DFT results

compound & space group & functional & result \\
\hline
monoclinic C$_{8}$H$_{6}$Br$_{2}$Cl$_{2}$CuN$_{4}$ & P2$_{1}$/c & r²SCAN+rVV10 & mean Cu on-site force constant 141 N/m; mean C on-site force constant 775 N/m; mean N on-site force constant 620 N/m; mean H on-site force constant 232 N/m; mean Br on-site force constant 62 N/m; mean Cl on-site force constant 155 N/m \\
monoclinic C$_{8}$H$_{10}$Mn$_{3}$N$_{8}$O$_{10}$ & P2$_{1}$/c & r²SCAN+rVV10 & mean Mn on-site force constant 143 N/m; mean C on-site force constant 817 N/m; mean O on-site force constant 435 N/m; mean N on-site force constant 649 N/m; mean H on-site force constant 261 N/m \\
NaTbO2 & I41/amd & r²SCAN & mean Na on-site force constant 75 N/m; mean Tb on-site force constant 241 N/m; mean O on-site force constant 143 N/m \\
orthorhombic BaTbAgTe$_{3}$ & Cmcm & r²SCAN+rVV10 & mean Ag on-site force constant 55 N/m; mean Ba on-site force constant 51 N/m; mean Tb on-site force constant 86 N/m; mean Te on-site force constant 84 N/m \\
cubic FeSi$_{64}$ & P-43m & r²SCAN & mean Fe on-site force constant 84 N/m; mean Si on-site force constant 217 N/m \\
rock-salt KBr & Fm-3m & r²SCAN+rVV10 & mean K on-site force constant 32 N/m; mean Br on-site force constant 32 N/m \\
monoclinic Ti$_{2}$VC$_{2}$ & C2/m & r²SCAN & mean Ti on-site force constant 260 N/m; mean V on-site force constant 242 N/m; mean C on-site force constant 263 N/m \\
triclinic PrMnGeO$_{5}$ & P-1 & r²SCAN+U & mean Pr on-site force constant 199 N/m; mean Mn on-site force constant 308 N/m; mean Ge on-site force constant 580 N/m; mean O on-site force constant 227 N/m \\
Na2MoO4 & Fd-3m & r²SCAN & mean Na on-site force constant 58 N/m; mean Mo on-site force constant 965 N/m; mean O on-site force constant 252 N/m \\
Ag2CuTaS4 & Pmn21 & r²SCAN & mean Ag on-site force constant 45 N/m; mean Cu on-site force constant 60 N/m; mean Ta on-site force constant 382 N/m; mean S on-site force constant 150 N/m \\
Gd6OsO12 & R-3 & r²SCAN & mean Gd on-site force constant 220 N/m; mean Os on-site force constant 618 N/m; mean O on-site force constant 170 N/m \\
orthorhombic BaO$_{3}$ & Aea2 & r²SCAN & mean Ba on-site force constant 104 N/m; mean O on-site force constant 201 N/m \\
NaBaP & P-62m & r²SCAN+rVV10 & mean Na on-site force constant 36 N/m; mean Ba on-site force constant 63 N/m; mean P on-site force constant 64 N/m \\
monoclinic CuV(PO$_{4}$)$_{2}$ & P2$_{1}$/m & r²SCAN & mean Cu on-site force constant 207 N/m; mean V on-site force constant 396 N/m; mean P on-site force constant 937 N/m; mean O on-site force constant 345 N/m \\
orthorhombic CuGaTeSe & I2$_{1}$2$_{1}$2$_{1}$ & r²SCAN+rVV10 & mean Cu on-site force constant 68 N/m; mean Ga on-site force constant 137 N/m; mean Te on-site force constant 148 N/m; mean Se on-site force constant 133 N/m \\
rhombohedral Mg$_{3}$IrO$_{6}$ & R-3 & r²SCAN & mean Mg on-site force constant 143 N/m; mean Ir on-site force constant 791 N/m; mean O on-site force constant 223 N/m \\
tetragonal HoAgTe$_{2}$ & P-42$_{1}$m & r²SCAN+rVV10 & mean Ag on-site force constant 36 N/m; mean Ho on-site force constant 98 N/m; mean Te on-site force constant 96 N/m \\
Al1 O3 Ti1 & No. 1 & r²SCAN+U & mean Al on-site force constant 298 N/m; mean Ti on-site force constant 302 N/m; mean O on-site force constant 242 N/m \\
elpasolite Cs$_{2}$NaScF$_{6}$ & Fm-3m & r²SCAN & mean Cs on-site force constant 50 N/m; mean Na on-site force constant 41 N/m; mean Sc on-site force constant 311 N/m; mean F on-site force constant 81 N/m \\
rhombohedral calcium hexafluoroplatinate & R-3 & r²SCAN & mean Ca on-site force constant 137 N/m; mean Pt on-site force constant 872 N/m; mean F on-site force constant 156 N/m \\
monoclinic Ag$_{2}$Ni$_{3}$F$_{8}$ & C2/m & r²SCAN+U & mean Ag on-site force constant 59 N/m; mean Ni on-site force constant 238 N/m; mean F on-site force constant 111 N/m \\
orthorhombic Gd$_{3}$InO$_{6}$ & Cmc2$_{1}$ & r²SCAN & mean Gd on-site force constant 221 N/m; mean In on-site force constant 296 N/m; mean O on-site force constant 161 N/m \\
monoclinic YSc$_{3}$S$_{6}$ & P2$_{1}$/m & r²SCAN & mean Y on-site force constant 122 N/m; mean Sc on-site force constant 129 N/m; mean S on-site force constant 118 N/m \\
rhombohedral Li$_{7}$SbO$_{6}$ & R3 & r²SCAN & mean Li on-site force constant 87 N/m; mean Sb on-site force constant 610 N/m; mean O on-site force constant 195 N/m \\